Q: What does DFT (PBEsol) give for ZrIr8 in I4/mmm?
A: The heat of formation is -0.23 eV atom⁻¹.

Task: estimate the DFT (r2SCAN) result for Sc$_{2}$P$_{3}$N$_{7}$ in P-42$_{1}$m.
Answer: heat of formation -1.22 eV atom⁻¹

Task: estimate the DFT (PBEsol) result for Co$_{3}$MnHf$_{2}$ in R-3m.
Answer: heat of formation -0.39 eV atom⁻¹

Task: estimate the DFT (PBEsol) result for Nb3Mo2Ru in Cmmm.
Answer: heat of formation -0.20 eV atom⁻¹

Q: What does r2SCAN+rVV10 give for KNpBr6 in C2/m?
A: The heat of formation is -1.48 eV atom⁻¹.

Q: What does DFT (r2SCAN) give for CaPt4Al6 in P-6m2?
A: The heat of formation is -1.03 eV atom⁻¹.

Task: estimate the HSE06+D3(BJ) result for C$_{20}$H$_{14}$P$_{2}$O$_{2}$ in P-1 (remark: doubtful: it includes the strain energy of another functional's geometry).
Answer: heat of formation -0.04 eV atom⁻¹

Task: estimate the r2SCAN+rVV10 result for CsGeI$_{2}$Br in Cm.
Answer: heat of formation -1.03 eV atom⁻¹

Task: estimate the BLYP result for pyrochlore lanthanum hafnium oxide.
Answer: heat of formation -3.70 eV atom⁻¹

Task: estimate the r2SCAN+rVV10 result for Sc$_{4}$Sb$_{3}$Te in P6$_{3}$/mmc.
Answer: heat of formation -1.21 eV atom⁻¹

Q: What does DFT (r2SCAN) give for NbNa$_{2}$RbO$_{4}$ in I-42m?
A: The heat of formation is -2.39 eV atom⁻¹.

Q: What does DFT (LDA) give for Ru$_{4}$WTi$_{5}$ in P4/mmm (remark: doubtful: it includes the strain energy of another functional's geometry)?
A: The heat of formation is -0.58 eV atom⁻¹.

Task: estimate the PET-OMat-S (machine-learned potential) result for MoAlN2 in I41/amd.
Answer: heat of formation -0.62 eV atom⁻¹

Task: estimate the DFT (r2SCAN) result for Ga$_{3}$Zn$_{3}$Ta in R-3m.
Answer: heat of formation -0.15 eV atom⁻¹

Q: What does DFT (r2SCAN) give for HP3-silicon disulfide?
A: The heat of formation is -0.74 eV atom⁻¹.
Experiment gives SiS2 (Ibam) a formation enthalpy of -250.6 kJ/mol (298 K).

Task: estimate the hybrid DFT (HSE06) result for PbSrGeO$_{4}$ in P2$_{1}$2$_{1}$2$_{1}$.
Answer: heat of formation -2.01 eV atom⁻¹